DFT results

When KRhNpSe3 (space group P21/m) is calculated with r²SCAN+rVV10, the PDOS(EF) of rhodium 4d orbitals per eV per atom of Rh is 0.63, the PDOS(EF) of neptunium 6d orbitals per eV per atom of Np is 0.10, the PDOS(EF) of neptunium 5f orbitals per eV per atom of Np is 0.66 and the PDOS(EF) of selenium 4p orbitals per eV per atom of Se is 0.19. We ran DFT (r2SCAN) on the copper gold germanide Cu2Au2Ge (space group C2/m) and found that its Bader volume averaged over Cu sites is 11.9 Å3, its Bader volume averaged over Au sites is 18.8 Å3 and its Bader volume averaged over Ge sites is 14.2 Å3.